Computed values

formula  symmetry  theory  remark  result
Zn₂PtTi₂  I4/mmm  r2SCAN meta-GGA  -  unit cell volume (10 atoms) 151.1 Å³; volume per atom 15.11 Å³
ZrSi3  Pm-3m  r2SCAN meta-GGA  -  volume of the conventional unit cell (Z = 1) 62.53 Å³
Zr₉HfMg₂  P4/mmm  r2SCAN meta-GGA  -  cell volume V 273.0 Å³; number of formula units Z 1
SnNiCuAg  F-43m  DFT (PBEsol)  -  volume of the unit cell 238.7 Å³; number of atoms in the cell 16
Sr₂Na₂TeO₆  C2/m  r2SCAN meta-GGA  -  cell volume 365.9 Å³; number of atoms in the cell 22
Mg2SnTe4  I-42m  HSE06 hybrid DFT  -  unit-cell volume (Z = 2) 511.7 Å³
NbAgCo3Ni  R3m  HSE06 hybrid DFT  doubtful: the cells may be in different spin or electronic states, so their differences needn't come from the stated change  conventional cell volume (hexagonal axes, 18 atoms) 239.1 Å³
AlIn₂SbAs₂  Cm  vdW-DF3-opt2  -  unit-cell volume (Z = 2) 346.1 Å³
Ti₄ON₄  Cmcm  r2SCAN meta-GGA  -  volume of the unit cell (Z = 4) 349.6 Å³
Ga₂InBP₄  P-42m  r2SCAN meta-GGA  -  unit cell volume (Z = 1) 152.3 Å³
PbGeO₂  Cm  vdW-DF-cx  -  cell volume 271.1 Å³; number of formula units Z 4
Ni₂Tl₅Cl₉  C2/m  r2SCAN+U  -  volume of the conventional unit cell 869.1 Å³; number of atoms in the cell 32; volume per atom 27.16 Å³